DFT results

Calculations on ZnAlON [Pca21, No. 29] with DFT (r2SCAN) yield a largest shear thickness coupling k2 of 6.5 %, a largest clamped film e31f of 1.07 C/m² and a largest harvesting figure of 12.4 GPa.

With DFT (r2SCAN), we obtain for ordered Sr0.5Ca0.5HfO3 [Pmc21, No. 26] a largest shear thickness coupling k2 of 0.3 %, a largest clamped film e31f of 0.30 C/m² and a largest harvesting figure of 0.39 GPa.

With r2SCAN and PBEsol+U, we obtain for Cu2MnGeS4 [Pmn21, No. 31] a largest shear thickness coupling k2 of 0.6 %, a largest clamped film e31f of 0.22 C/m² and a largest harvesting figure of 0.5 GPa.

With r2SCAN+U and HSE06, we obtain for Mg2MnSbO6 [P1, No. 1] a largest shear thickness coupling k2 of 2.6 %, a largest clamped film e31f of 0.62 C/m² and a largest harvesting figure of 3.3 GPa.

With DFT (r2SCAN), we obtain for AgMgPO4 [I-4, No. 82] a largest shear thickness coupling k2 of 4.7 %, a largest clamped film e31f of 0.33 C/m² and a largest harvesting figure of 2.1 GPa.

With DFT (r2SCAN), we obtain for cadmium zinc oxide (CdZn2O3) [Cc, No. 9] a largest shear thickness coupling k2 of 16.1 %, a largest clamped film e31f of 1.14 C/m² and a largest harvesting figure of 12.9 GPa.